| crystal | space group | theory | result |
|---|---|---|---|
| Hf2 N1 Sn2 Y2 | I4/mmm, No. 139 | r²SCAN | unscreened intraband plasma energy 2.81 eV; lowest principal unscreened plasma frequency 2.62 eV; lowest bulk plasmon energy 14.19 eV; solar absorptivity of the opaque material 50 %; T_lum (film thickness 10 nm) 28 %; hyperbolic window width 0.00 eV |
| LaY2ScAs4 | P2/m | r2SCAN+rVV10 | unscreened intraband plasma energy 1.56 eV; lowest principal unscreened plasma frequency 1.51 eV; lowest bulk plasmon energy 15.94 eV; solar absorptivity of the opaque material 61 %; T_lum (film thickness 10 nm) 38 %; hyperbolic window width 0.00 eV |
| Au4 Ba2 Ga3 Mg1 | P4̄m2, No. 115 | r²SCAN | unscreened intraband plasma energy 4.15 eV; lowest principal unscreened plasma frequency 4.06 eV; lowest bulk plasmon energy 9.69 eV; LSPR quality factor −ε′/ε″ (λ = 633 nm) 0.46; solar absorptivity of the opaque material 36 %; T_lum (film thickness 10 nm) 26 % |
| Fe4 Nb1 Sn1 | F4̄3m, No. 216 | r²SCAN | unscreened intraband plasma energy 1.62 eV; lowest bulk plasmon energy 18.18 eV; solar absorptivity of the opaque material 40 %; T_lum (film thickness 10 nm) 18 %; avg. Im ε_inter for λ from 800 to 2500 nm 50 |
| Bi1 Zr2 | Cmcm, No. 63 | r²SCAN | unscreened intraband plasma energy 3.07 eV; lowest principal unscreened plasma frequency 2.99 eV; lowest bulk plasmon energy 16.85 eV; solar absorptivity of the opaque material 46 %; T_lum (film thickness 10 nm) 25 %; hyperbolic window width 0.00 eV |
| Al6 Ba2 Ga3 | P6̄2m, No. 189 | r²SCAN | unscreened intraband plasma energy 3.39 eV; lowest principal unscreened plasma frequency 3.33 eV; lowest bulk plasmon energy 12.16 eV; solar absorptivity of the opaque material 40 %; T_lum (film thickness 10 nm) 14 %; hyperbolic window width 0.00 eV |
| Au3 K2 | Immm, No. 71 | r²SCAN | unscreened intraband plasma energy 4.29 eV; lowest principal unscreened plasma frequency 2.45 eV; lowest bulk plasmon energy 6.90 eV; LSPR quality factor −ε′/ε″ (λ = 633 nm) 0.02; solar absorptivity of the opaque material 53 %; T_lum (film thickness 10 nm) 41 % |
| Ag2 Mg7 Sr3 | R3̄m, No. 166 | r²SCAN | unscreened intraband plasma energy 4.22 eV; lowest principal unscreened plasma frequency 3.86 eV; lowest bulk plasmon energy 9.25 eV; LSPR quality factor −ε′/ε″ (λ = 633 nm) 1.9; solar absorptivity of the opaque material 22 %; T_lum (film thickness 10 nm) 46 % |
| Au1 In1 Sc2 | Fm3̄m, No. 225 | r²SCAN | unscreened intraband plasma energy 4.03 eV; lowest bulk plasmon energy 12.36 eV; solar absorptivity of the opaque material 51 %; T_lum (film thickness 10 nm) 33 %; avg. Im ε_inter for λ from 800 to 2500 nm 15 |
| W5RuPt4 | P4/mmm | r²SCAN | unscreened intraband plasma energy 5.39 eV; lowest principal unscreened plasma frequency 3.19 eV; lowest bulk plasmon energy 14.24 eV; solar absorptivity of the opaque material 35 %; T_lum (film thickness 10 nm) 13 %; hyperbolic window width 0.00 eV |
| Pd2 Pt5 Ti1 | Pbam, No. 55 | r²SCAN | unscreened intraband plasma energy 3.38 eV; lowest principal unscreened plasma frequency 2.45 eV; LSPR quality factor −ε′/ε″ (λ = 633 nm) 0.50; solar absorptivity of the opaque material 29 %; T_lum (film thickness 10 nm) 12 %; hyperbolic window width 0.00 eV |
| Ag1 As1 Sb2 | P4mm, No. 99 | r²SCAN | unscreened intraband plasma energy 6.37 eV; lowest principal unscreened plasma frequency 5.39 eV; lowest bulk plasmon energy 15.49 eV; LSPR quality factor −ε′/ε″ (λ = 633 nm) 1.0; solar absorptivity of the opaque material 19 %; T_lum (film thickness 10 nm) 19 % |
| Ga1 Zn1 | Cmcm, No. 63 | r²SCAN | unscreened intraband plasma energy 9.26 eV; lowest principal unscreened plasma frequency 8.28 eV; lowest bulk plasmon energy 13.30 eV; LSPR quality factor −ε′/ε″ (λ = 633 nm) 1.1; solar absorptivity of the opaque material 16 %; T_lum (film thickness 10 nm) 8 % |
| Ba4 Y1 Zn5 | P4/mmm, No. 123 | r²SCAN | unscreened intraband plasma energy 4.07 eV; lowest principal unscreened plasma frequency 2.84 eV; lowest bulk plasmon energy 8.77 eV; LSPR quality factor −ε′/ε″ (λ = 633 nm) 0.39; solar absorptivity of the opaque material 37 %; T_lum (film thickness 10 nm) 35 % |
| Al3 Ni2 Pt1 | P4/mmm, No. 123 | r²SCAN | unscreened intraband plasma energy 6.72 eV; lowest principal unscreened plasma frequency 6.22 eV; lowest bulk plasmon energy 19.28 eV; LSPR quality factor −ε′/ε″ (λ = 633 nm) 0.02; solar absorptivity of the opaque material 36 %; T_lum (film thickness 10 nm) 40 % |
| Ag5 Pd1 Sr6 | Cmmm, No. 65 | r²SCAN | unscreened intraband plasma energy 5.12 eV; lowest principal unscreened plasma frequency 5.02 eV; lowest bulk plasmon energy 7.47 eV; LSPR quality factor −ε′/ε″ (λ = 633 nm) 0.00; solar absorptivity of the opaque material 41 %; T_lum (film thickness 10 nm) 37 % |